DFT results

Os1 Sb1 Se1 in P2₁/c, substitutional fluorine impurity at the selenium site (FSe) by r2SCAN with HSE06 band edges → zero phonon line (electron capture at charge 0) 0.90 eV, relaxation energy (electron capture at charge 0) 0.24 eV, mean phonon energy (electron capture at charge 0) 22 meV, emission peak if radiative (electron capture at charge 0) 0.66 eV
orthorhombic-I ZrO₂ in Pbca, substitutional aluminum impurity at the zirconium site (AlZr) by r2SCAN with HSE06 band edges → zero phonon line (electron capture at charge 0) 4.28 eV, mean phonon energy (electron capture at charge 0) 59 meV, emission peak if radiative (electron capture at charge 0) 3.34 eV
Be1 Ge2 N4 Zn1 in I-4, substitutional manganese impurity at the zinc site (MnZn) by r2SCAN with HSE06 band edges → zero phonon line (electron capture at charge +1) 2.60 eV, relaxation energy (electron capture at charge +1) 0.58 eV, mean phonon energy (electron capture at charge +1) 78 meV, lower bound on the Huang Rhys factor (electron capture at charge +1) 7.4, emission peak if radiative (electron capture at charge +1) 2.02 eV
Al3 Ga1 P4 in P-43m, vacancy on the aluminum sublattice (VAl) by r2SCAN with HSE06 band edges (remark: further charges may be stable) → zero phonon line (electron capture at charge 0) 1.39 eV, relaxation energy (electron capture at charge 0) 0.18 eV, mean phonon energy (electron capture at charge 0) 29 meV, lower bound on the Huang Rhys factor (electron capture at charge 0) 6.1, classical barrier to nonradiative capture (electron capture at charge 0) 2.07 eV, emission peak if radiative (electron capture at charge 0) 1.21 eV
Cd1 K2 O6 Se2 in R-3m, substitutional chlorine impurity at the oxygen site (ClO) by r2SCAN with HSE06 band edges → zero phonon line (electron capture at charge +1) 3.03 eV, relaxation energy (electron capture at charge +1) 1.48 eV, mean phonon energy (electron capture at charge +1) 55 meV, lower bound on the Huang Rhys factor (electron capture at charge +1) 27.1, classical barrier to nonradiative capture (electron capture at charge +1) 0.40 eV, emission peak if radiative (electron capture at charge +1) 1.54 eV
Zr3TiO8 in I-42m, Nb on Ti's site by r2SCAN with HSE06 band edges (remark: further charges may be stable) → zero phonon line (hole capture at charge 0) 4.15 eV
Rb2TbYO4 in P-3m1, Zr on Y's site by r2SCAN with HSE06 band edges (remark: further charges may be stable) → zero phonon line (hole capture at charge 0) 4.45 eV, relaxation energy (hole capture at charge 0) 1.06 eV, mean phonon energy (hole capture at charge 0) 58 meV, lower bound on the Huang Rhys factor (hole capture at charge 0) 18.3, classical barrier to nonradiative capture (hole capture at charge 0) 2.71 eV, emission peak if radiative (hole capture at charge 0) 3.39 eV
Ba7 O24 Sr1 Ti8 in I4mm, vacancy on the oxygen sublattice (VO), site 8d at 0.25 0 0.87 by DD-RSH-CAM (remark: further charges may be stable; By its imaginary polar vibration the perfect crystal would distort at 0 K, and these numbers are for the undistorted form) → zero phonon line (hole capture at charge +1) 3.56 eV, relaxation energy (hole capture at charge +1) 1.07 eV, mean phonon energy (hole capture at charge +1) 87 meV
HfGe2O6 in C2/c, Cl on O's site, site 8f at 0.13 0.49 0.95 by r2SCAN with HSE06 band edges → zero phonon line (hole capture at charge -1) 3.84 eV, relaxation energy (hole capture at charge -1) 1.31 eV, mean phonon energy (hole capture at charge -1) 59 meV, lower bound on the Huang Rhys factor (hole capture at charge -1) 22.2, classical barrier to nonradiative capture (hole capture at charge -1) 1.22 eV, emission peak if radiative (hole capture at charge -1) 2.53 eV
Lu2 O4 Sr1 in Pnma, substitutional zirconium impurity at the lutetium site (ZrLu), site 4c at 0.08 0.25 0.89 by r2SCAN with HSE06 band edges (remark: further charges may be stable) → zero phonon line (hole capture at charge 0) 4.62 eV, relaxation energy (hole capture at charge 0) 0.98 eV, mean phonon energy (hole capture at charge 0) 63 meV, lower bound on the Huang Rhys factor (hole capture at charge 0) 15.6, classical barrier to nonradiative capture (hole capture at charge 0) 3.35 eV, emission peak if radiative (hole capture at charge 0) 3.63 eV
ferroelectric orthorhombic HfO₂, substitutional erbium impurity at the hafnium site (ErHf) by r2SCAN with HSE06 band edges → zero phonon line (electron capture at charge 0) 5.28 eV, relaxation energy (electron capture at charge 0) 1.09 eV, mean phonon energy (electron capture at charge 0) 51 meV, lower bound on the Huang Rhys factor (electron capture at charge 0) 21.3, classical barrier to nonradiative capture (electron capture at charge 0) 4.03 eV, emission peak if radiative (electron capture at charge 0) 4.19 eV
Hf1 O4 Zr1 in P-1, vacancy on the oxygen sublattice (VO), site 2i at 0.43 0.17 0.34 by r2SCAN with HSE06 band edges (remark: further charges may be stable) → zero phonon line (hole capture at charge +1) 3.48 eV, relaxation energy (hole capture at charge +1) 1.08 eV, mean phonon energy (hole capture at charge +1) 51 meV, lower bound on the Huang Rhys factor (hole capture at charge +1) 21.0, classical barrier to nonradiative capture (hole capture at charge +1) 1.32 eV, emission peak if radiative (hole capture at charge +1) 2.39 eV
Ba2MgMoO6 in Fm-3m, La on Ba's site by r2SCAN with HSE06 band edges (remark: further charges may be stable) → zero phonon line (hole capture at charge 0) 2.86 eV, relaxation energy (hole capture at charge 0) 0.88 eV, mean phonon energy (hole capture at charge 0) 70 meV, lower bound on the Huang Rhys factor (hole capture at charge 0) 12.5, classical barrier to nonradiative capture (hole capture at charge 0) 1.12 eV, emission peak if radiative (hole capture at charge 0) 1.99 eV
alpha-Bi₂O₃ in P2₁/c, substitutional zirconium impurity at the bismuth site (ZrBi), site 4e at 0.46 0.54 0.72 by r2SCAN with HSE06 band edges (remark: further charges may be stable) → zero phonon line (hole capture at charge -1) 2.73 eV, relaxation energy (hole capture at charge -1) 1.37 eV, mean phonon energy (hole capture at charge -1) 24 meV, lower bound on the Huang Rhys factor (hole capture at charge -1) 56.2, classical barrier to nonradiative capture (hole capture at charge -1) 0.34 eV, emission peak if radiative (hole capture at charge -1) 1.36 eV
Bi1 Ca2 O6 V1 in Cmc2₁, vacancy on the bismuth sublattice (v(Bi)) by r2SCAN with HSE06 band edges → zero phonon line (electron capture at charge -2) 1.90 eV, relaxation energy (electron capture at charge -2) 0.89 eV, mean phonon energy (electron capture at charge -2) 46 meV, lower bound on the Huang Rhys factor (electron capture at charge -2) 19.4, classical barrier to nonradiative capture (electron capture at charge -2) 0.29 eV, emission peak if radiative (electron capture at charge -2) 1.02 eV
InGa3N4 in Cm, V on Ga's site, site 2a at 0.5 0 0.5 by r2SCAN with HSE06 band edges → zero phonon line (hole capture at charge +1) 1.25 eV, relaxation energy (hole capture at charge +1) 0.50 eV, mean phonon energy (hole capture at charge +1) 80 meV, lower bound on the Huang Rhys factor (hole capture at charge +1) 6.2, classical barrier to nonradiative capture (hole capture at charge +1) 0.29 eV, emission peak if radiative (hole capture at charge +1) 0.76 eV